Computed values

Crystal & Symmetry & System & Theory & Remark & Result \\
\hline
Sr3Ag2Mg2P4 & P-3m1 & - & SCAN0 & - & cell volume per atom 23 Å^3/atom \\
ZrVSn & I4/mmm & - & r²SCAN & - & largest on-site spin moment (sphere-integrated) 1.88 μ_B; average spin splitting within 1 eV below the valence band maximum 0.196 eV; mean spin-splitting energy over the first 1 eV of the unoccupied bands 0.24 eV; highest degree of spin polarisation of an electric current 49 %; energy difference E$_{non}$-AM − E$_{AM}$ between the most stable non-altermagnetic and altermagnetic orders 2.5 meV per magnetic atom \\
Fr2InAmI6 & Fm-3m & - & r2SCAN+rVV10 & - & first-neighbor distance r(Am–I) 3.10 angstrom; first-neighbor distance r(In–I) 3.12 angstrom; first-neighbor distance r(Fr–I) 4.40 angstrom \\
film of cubic SrO(100) on monoclinic V$_2$O$_5$(001) & - & - & r2SCAN+rVV10 & - & work of interfacial separation 0.605 J/m^2; minimum interfacial distance 2.49 angstrom; potential step due to the interface dipole -3.19 eV \\
Ba$_4$SnSb$_4$ & #137 & at 600 K & r2SCAN+rVV10 & - & wavenumber below which vibrational modes carry 50% of the heat current 25 cm-1; wavenumber below which vibrational modes carry 90% of the heat current 67 cm-1 \\
Fe$_2$CoNi(1 0 3) slab & #47 & - & r²SCAN & - & surface energy 2.3 J/m^2 \\
Mg$_3$ZnSe$_4$ & #215 & Fe-for-Mg substitution (Fe$_{\mathrm{Mg}}$) & r2SCAN+rVV10 with HSE06 band edges & - & no. of unpaired electrons for defect charge +1 5; no. of unpaired electrons for defect charge 0 4; no. of unpaired electrons for defect charge -1 3 \\
Hf$_4$ZnAlN$_2$(11$\bar{2}$0) slab & #187 & 6.4 Å film & AM05 & doubtful: it includes the strain energy of another functional's geometry & surface energy 2.2 J/m^2 \\
Ba$_2$Ni$_3$O$_8$ & #12 & - & r2SCAN+U & - & elastic constant C$_{44}$ 58.5 GPa; elastic constant C$_{55}$ 64.7 GPa; elastic constant C$_{66}$ 13.1 GPa; elastic constant C$_{15}$ 11.0 GPa; elastic constant C$_{25}$ 4.1 GPa; elastic constant C$_{35}$ -1.5 GPa \\
Cu$_2$SiTe$_3$ & #9 & interstitial Cu (Cu$_{\mathrm{i}}$), in the growth that favours it most & r2SCAN+rVV10 with HSE06 band edges & further charges may be stable & formation energy with the Fermi level at midgap 1.20 eV \\
Ni(IO$_3$)$_2$ & #4 & - & r²SCAN & - & effective mass of electrons 7.90 m_0 \\
Lu$_3$PtAl$_3$Si$_2$ & #189 & - & r²SCAN & - & theoretical band gap E$_g$ 0.0 eV \\
Ba$_2$Mg$_5$Ag$_4$ & #69 & - & r²SCAN & - & average net Bader charge per Ba atom 1.18 e; average net Bader charge per Mg atom 1.18 e; average net Bader charge per Ag atom -2.07 e \\
Ba$_2$Pd$_6$GeAs & #166 & - & PBEsol & - & C$_{33}$ 129.7 GPa; C$_{44}$ 20.87 GPa; polycrystalline Poisson's ratio ν (Hill average) 0.377; longitudinal acoustic velocity (polycrystalline average) 3.987 km s⁻¹; polycrystalline shear wave velocity 1.771 km s⁻¹; elastic Debye temperature θ$_D$ 215.1 K \\
La6NiRuIn2 & R-3 & - & r²SCAN & - & volume-specific absorption cross-section σ$_{abs}$/V of a small sphere in H₂O (400–700 nm) 18 μm²/μm³; volume-specific absorption cross-section σ$_{abs}$/V of a small sphere in H₂O (700–1350 nm) 5.3 μm²/μm³ \\
cubic HoCu4Ag & No. 216 & - & r²SCAN & - & volume-specific absorption cross-section σ$_{abs}$/V of a small sphere in H₂O (400–700 nm) 21 μm²/μm³; volume-specific absorption cross-section σ$_{abs}$/V of a small sphere in H₂O (700–1350 nm) 7.3 μm²/μm³ \\
InGaZnO$_4$ & #10 & N–H complex (N$_{\mathrm{O}}$–H$_{\mathrm{i}}$), an ordered alloy & PBE0 & N_O–H_i(+5) may not be converged & (5+/0) transition level above the valence band 1.06 eV \\
ZnSnO$_3$ & #127 & - & MACE-MPA-0 (machine-learned potential) & - & cell volume per atom 12 Å^3/atom \\
YO(NO$_3$) & #54 & - & r2SCAN+rVV10 & - & cell volume per atom 11 Å^3/atom \\
Sr$_2$MgTeO$_6$ & #166 & - & r²SCAN & - & magnetic moment per atom 0.0 Bohr magnetons per atom \\
AlB$_{12}$H$_{12}$ & #2 & - & r2SCAN+rVV10 & - & E$_f$ -0.1 eV atom⁻¹ \\
PrCrGe$_3$ & #194 & - & r²SCAN & may be too low, without LO-TO splitting & ω$_{max}$ 283 cm-1 \\
Zr$_3$GeO$_7$ & #15 & start: r²SCAN & G0W0@r2SCAN & - & smallest direct quasiparticle gap from G0W0 on top of r2SCAN 4.17 eV; ΔE$_g$ (direct minus fundamental, G0W0 from r²SCAN) 0.00 eV \\
CsGdTe$_4$(1 0 0) slab & #125 & 6.8 Å film & r²SCAN & - & surface ionization potential (IP) 4.9 eV \\
Ca$_3$MgO$_4$ & #65 & Li-for-Mg substitution (Li$_{\mathrm{Mg}}$) & r2SCAN with HSE06 band edges & further charges may be stable & photoluminescence linewidth at 300 K for recombination of a conduction-band electron with the defect in charge state 0 0.64 eV \\
Al$_{17}$O$_{21}$N$_3$ & #1 & Si-for-Al substitution (Si$_{\mathrm{Al}}$), site 1a at 0.65 0.66 0.68, in the growth that favours it most & r2SCAN with HSE06 band edges & further charges may be stable & E$_f$(q = +1, E$_F$ = E$_{VBM}$) -2.16 eV; E$_f$(q = -1, E$_F$ = E$_{VBM}$) 9.14 eV \\
Rb$_3$BiSe$_3$ & #198 & - & r2SCAN+rVV10 & - & elastic constant C$_{11}$ 27.2 GPa; elastic constant C$_{12}$ 8.0 GPa; elastic constant C$_{44}$ 6.9 GPa \\
BaSO4 & Pnma & F on O's site, site 4c at 0.19 0.25 0.55 & r2SCAN with HSE06 band edges & - & (0/-) acceptor level above the valence band 3.57 eV; (0/-) acceptor level below the conduction band 4.54 eV \\
Pd$_8$PtGe$_2$ & #12 & - & r²SCAN & - & 4p orbital population per Ge atom (occupied states) 2.6; germanium 4p band centre (filled states only, Fermi level at zero) -4.50 eV \\
Ca$_2$CeN$_2$ & #166 & - & r2SCAN+rVV10 & - & ρλ along the worst axis 166 ×10⁻¹⁶ Ω m²; spin polarization P of the electric current -7 % \\
KPbO$_2$ & #2 & - & r²SCAN & - & linear pressure coefficient of E$_g$ 6.5 meV/GPa; theoretical band gap volume deformation potential -0.22 eV; theoretical a$_V$ (lowest direct gap) 1.82 eV; bulk modulus under hydrostatic loading 33.1 GPa \\
VFeAs2 & Pbcn & (001) surface, slab: large & r²SCAN & - & E$_{ads}$(H) from r2SCAN -0.28 eV; *OH adsorption energy ΔE from r2SCAN -0.499 eV; r²SCAN adsorption energy difference ΔE_H − ΔE_OH 0.22 eV \\